DFT results

formula; space group; theory; formation energy [eV per atom]
As5 Ge2 In1 Zn2; #20; r2SCAN+rVV10; -0.23
Ga6Ge2SiS3; P3m1; DFT-r2SCAN; -0.27
Cs₂Au₃As₂ (cesium gold arsenide); #164; r2SCAN+rVV10; -0.45
Ta₂MoB₄ (tantalum molybdenum boride); #71; DFT-r2SCAN; -0.64
Cs₂MnSnTe₄ (cesium manganese tin telluride); #121; DFT-r2SCAN; -0.82
TaWMo2; F-43m; DFT-PBEsol; -0.10
α-ZnAl₂S₄; -; HSE06+D3; -1.23
Br4 Sb2 Zn5; #5; r2SCAN+rVV10; -0.48